crystal & symmetry & method & remark & result \\
\hline
Cs$_2$PdH$_2$ & Pnnm & r2SCAN with spin–orbit coupling & - & SOC-corrected r2SCAN band gap 1.78 eV \\
AmHg$_2$Cd & Fm$\bar{3}$m & r2SCAN & One compound that might be among its lowest competing phases, Am13Cd58 (structure by analogy, space group P6_3/mmc, with 142 atoms in its primitive cell), went uncalculated, so the energy above the hull may be too low & energy above the convex hull 0.0 meV/atom \\
Li$_4$SrBi$_2$ & R$\bar{3}$m & r2SCAN & - & per-axis rms displacement of Li atoms from equilibrium at 0 K 0.100 angstrom; per-axis rms displacement of Sr atoms from equilibrium at 0 K 0.048 angstrom; per-axis rms displacement of Bi atoms from equilibrium at 0 K 0.037 angstrom \\
alpha-Bi$_2$O$_3$ & P2$_1$/c & r2SCAN & - & per-axis rms displacement of Bi atoms from equilibrium at 298 K 0.094 angstrom; per-axis rms displacement of O atoms from equilibrium at 298 K 0.111 angstrom \\
Fe$_6$GeTe$_4$Se$_4$ & C222 & r2SCAN & - & maximum local moment m$_{max}$ 3.10 Bohr magnetons; volume magnetization μ$_{0M}$ 0.00 T; FM stabilisation energy against the most favourable competing order -288 meV per magnetic atom \\
FeSn$_2$V$_3$(PO$_4$)$_6$ & P1 & HSE06 & - & computed minimum vertical gap between the valence and conduction bands 2.13 eV; computed E$_{gap}$ with SO coupling 2.11 eV \\
ZnCoO$_3$ & C2/c & r2SCAN+U & - & total magnetic moment per atom 0.00 μ_B/atom \\
CaRhIr$_2$Al$_4$ & R$\bar{3}$m & r2SCAN & - & elastic tensor component C$_{11}$ 285 GPa; elastic tensor component C$_{12}$ 101 GPa; elastic tensor component C$_{13}$ 46.0 GPa; elastic tensor component C$_{33}$ 111 GPa; elastic tensor component C$_{44}$ 63.7 GPa; elastic tensor component C$_{14}$ -28.8 GPa \\
Pt(110)/Cu$_2$SnS$_3$(010) & - & r2SCAN+rVV10 & - & minimum distance across the interface d$_{min}$ 2.28 angstrom; interface dipole 0.618 eV \\
CsTi(SO4)2 & P-1 & r2SCAN+U & - & shortest S–O bond length 1.45 angstrom; shortest Ti–O bond length 2.01 angstrom; shortest Cs–O bond length 3.12 angstrom \\
RhCuB & Fdd2 & r2SCAN & - & electric field gradient (EFG) V$_{zz}$ at boron nuclei -0.90 ×10²¹ V/m²; boron electric field gradient (EFG) asymmetry parameter 0.78; modulus of the boron nuclear quadrupole coupling e²Qq/h 0.881 MHz; highest zero-field quadrupole resonance frequency of the B nuclei 0.483 MHz \\
Sr$_4$AsCl$_5$ & C2/m & r2SCAN+rVV10 & - & volume 30.9 Å³/atom \\